Calculated properties

zinc(II) sulfide [P6₃mc] / r²SCAN / average volume of zinc atoms by Bader partitioning: 13.1 Å^3 / average volume of sulfur atoms by Bader partitioning: 26.0 Å^3
HfNi₃Zn₉ [C2/m] / r²SCAN / average volume of hafnium atoms by Bader partitioning: 15.3 Å^3 / average volume of nickel atoms by Bader partitioning: 12.8 Å^3 / average volume of zinc atoms by Bader partitioning: 13.5 Å^3
CaPd₉Sc₂ [R-3m] / r²SCAN / average volume of calcium atoms by Bader partitioning: 13.6 Å^3 / average volume of scandium atoms by Bader partitioning: 11.9 Å^3 / average volume of palladium atoms by Bader partitioning: 19.2 Å^3
Rh₂TiZn [P4/mmm] / r²SCAN / average volume of titanium atoms by Bader partitioning: 9.0 Å^3 / average volume of rhodium atoms by Bader partitioning: 17.5 Å^3 / average volume of zinc atoms by Bader partitioning: 11.1 Å^3
SrZn₁₁ [I4₁/amd] / r²SCAN / average volume of strontium atoms by Bader partitioning: 18.3 Å^3 / average volume of zinc atoms by Bader partitioning: 15.7 Å^3
Y3NiPd2In3 [P-62m] / r²SCAN / average volume of yttrium atoms by Bader partitioning: 15.8 Å^3 / average volume of nickel atoms by Bader partitioning: 17.7 Å^3 / average volume of palladium atoms by Bader partitioning: 26.4 Å^3 / average volume of indium atoms by Bader partitioning: 24.0 Å^3
Br₃Fr₂K₅O₂ [I4/mmm] / r2SCAN+rVV10 / average volume of francium atoms by Bader partitioning: 45.8 Å^3 / average volume of potassium atoms by Bader partitioning: 21.5 Å^3 / average volume of oxygen atoms by Bader partitioning: 20.2 Å^3 / average volume of bromine atoms by Bader partitioning: 45.9 Å^3
InMgPd [I4mm] / r²SCAN / average volume of magnesium atoms by Bader partitioning: 5.9 Å^3 / average volume of palladium atoms by Bader partitioning: 24.5 Å^3 / average volume of indium atoms by Bader partitioning: 23.6 Å^3
Sr6N3I2Cl [P-3m1] / r2SCAN+rVV10 / average volume of strontium atoms by Bader partitioning: 19.3 Å^3 / average volume of nitrogen atoms by Bader partitioning: 23.3 Å^3 / average volume of iodine atoms by Bader partitioning: 42.8 Å^3 / average volume of chlorine atoms by Bader partitioning: 31.9 Å^3
Sn2Ta2O7 [Fd-3m] / r²SCAN / average volume of tin atoms by Bader partitioning: 18.6 Å^3 / average volume of tantalum atoms by Bader partitioning: 9.1 Å^3 / average volume of oxygen atoms by Bader partitioning: 13.5 Å^3
FeMnScSi₂ [I-4m2] / r²SCAN / average volume of scandium atoms by Bader partitioning: 10.9 Å^3 / average volume of manganese atoms by Bader partitioning: 12.4 Å^3 / average volume of iron atoms by Bader partitioning: 13.2 Å^3 / average volume of silicon atoms by Bader partitioning: 17.6 Å^3
C₈H₈Ag₂N₆O₁₁Zn [P-1] / r2SCAN+rVV10 / average volume of silver atoms by Bader partitioning: 22.3 Å^3 / average volume of zinc atoms by Bader partitioning: 9.0 Å^3 / average volume of carbon atoms by Bader partitioning: 6.2 Å^3 / average volume of oxygen atoms by Bader partitioning: 16.1 Å^3 / average volume of nitrogen atoms by Bader partitioning: 11.2 Å^3 / average volume of hydrogen atoms by Bader partitioning: 1.5 Å^3
Br₆KPu [R-3] / r2SCAN+U / average volume of potassium atoms by Bader partitioning: 23.8 Å^3 / average volume of plutonium atoms by Bader partitioning: 18.2 Å^3 / average volume of bromine atoms by Bader partitioning: 42.2 Å^3
AmBaCuS₃ [Cmcm] / r²SCAN / average volume of barium atoms by Bader partitioning: 26.4 Å^3 / average volume of copper atoms by Bader partitioning: 13.4 Å^3 / average volume of americium atoms by Bader partitioning: 19.6 Å^3 / average volume of sulfur atoms by Bader partitioning: 28.0 Å^3
AsP₂Ru₃Sc₃ [P-62m] / r²SCAN / average volume of scandium atoms by Bader partitioning: 10.1 Å^3 / average volume of ruthenium atoms by Bader partitioning: 18.0 Å^3 / average volume of arsenic atoms by Bader partitioning: 15.4 Å^3 / average volume of phosphorus atoms by Bader partitioning: 19.4 Å^3
Al₈LaSc₃ [R3m] / r²SCAN / average volume of lanthanum atoms by Bader partitioning: 22.8 Å^3 / average volume of scandium atoms by Bader partitioning: 13.3 Å^3 / average volume of aluminum atoms by Bader partitioning: 21.0 Å^3
AuGaHfPd [F-43m] / r²SCAN / average volume of hafnium atoms by Bader partitioning: 13.0 Å^3 / average volume of palladium atoms by Bader partitioning: 19.0 Å^3 / average volume of gold atoms by Bader partitioning: 21.6 Å^3 / average volume of gallium atoms by Bader partitioning: 14.4 Å^3
Rb2BaPt2(CN)8 [P4/mmm] / r²SCAN / average volume of rubidium atoms by Bader partitioning: 28.2 Å^3 / average volume of barium atoms by Bader partitioning: 26.4 Å^3 / average volume of platinum atoms by Bader partitioning: 20.5 Å^3 / average volume of carbon atoms by Bader partitioning: 10.9 Å^3 / average volume of nitrogen atoms by Bader partitioning: 22.2 Å^3
copper(II) tetrachlorogallate [P2₁/c] / r2SCAN+U+rVV10 / average volume of copper atoms by Bader partitioning: 10.9 Å^3 / average volume of gallium atoms by Bader partitioning: 11.1 Å^3 / average volume of chlorine atoms by Bader partitioning: 30.7 Å^3
LT-ILi₆PS₅ / r²SCAN / average volume of lithium atoms by Bader partitioning: 3.8 Å^3 / average volume of phosphorus atoms by Bader partitioning: 10.1 Å^3 / average volume of sulfur atoms by Bader partitioning: 35.0 Å^3 / average volume of iodine atoms by Bader partitioning: 53.6 Å^3
CaMnN₄Ta₂ [Cmcm] / r²SCAN / average volume of calcium atoms by Bader partitioning: 11.1 Å^3 / average volume of manganese atoms by Bader partitioning: 8.9 Å^3 / average volume of tantalum atoms by Bader partitioning: 10.9 Å^3 / average volume of nitrogen atoms by Bader partitioning: 12.3 Å^3
Cu₃Li₄O₆ [Cm] / r²SCAN / average volume of lithium atoms by Bader partitioning: 3.0 Å^3 / average volume of copper atoms by Bader partitioning: 11.0 Å^3 / average volume of oxygen atoms by Bader partitioning: 14.5 Å^3
AlV₁₄ [P4₂/mnm] / r²SCAN / average volume of vanadium atoms by Bader partitioning: 13.6 Å^3 / average volume of aluminum atoms by Bader partitioning: 14.6 Å^3
Br₃NY₂ [C2/m] / r2SCAN+rVV10 / average volume of yttrium atoms by Bader partitioning: 14.5 Å^3 / average volume of nitrogen atoms by Bader partitioning: 18.1 Å^3 / average volume of bromine atoms by Bader partitioning: 34.9 Å^3